DFT results

[r2SCAN] InPRu2 [Pmmn, orthorhombic]: magnetic moment per atom = 0.00 μB/atom
[r2SCAN+rVV10] Co(0001) [P6_3/mmc] on a GaF3(0001) [R-3c] substrate (remark: this method failed a lab check: work of separation): work of separation per unit area = 1.14 J/m2
[r2SCAN+rVV10] hafnium lanthanum silicon oxynitride glass (Hf0.5La0.39Si0.11O0.775N0.687) (remark: a learned potential made the glass): Cahill–Pohl κ_min at 300 K = 0.78 W/(m K), high-temperature amorphous limit of thermal conductivity (Cahill–Pohl) = 0.85 W/(m K), longitudinal wave velocity = 4.56 km s⁻¹, transverse sound velocity = 2.36 km s⁻¹
[r2SCAN] Au2Y3 [P4/mbm, tetragonal]: closest Y–Au contact distance = 3.03 Å
[r2SCAN and HSE06] potassium lead copper hexanitrite [Fmmm, orthorhombic]: static dielectric constant κ = 10.6
[MACE-MPA-0 (machine-learned potential)] Al2GaN6Sc3 [P3m1, trigonal]: bulk modulus K = 159 GPa
[TASK] AgCu3Nb4O12 [P1, triclinic], at 2.5 gigapascals: calculated energy gap = 0.81 eV
[r2SCAN+rVV10] C18H15AlCl3P [P-1, triclinic]: calculated energy gap = 4.13 eV